Calculated properties

crystal & symmetry & case & functional & N(E) within ~0.4 eV of EF [states/eV per atom] \\
\hline
ZrIr2In & No. 139 & Al-for-In substitution (Al_In), 1 out of 8 & BLYP & 0.267 \\
SrLaAs2O8 & No. 82 & - & DFT-r2SCAN & 0.759 \\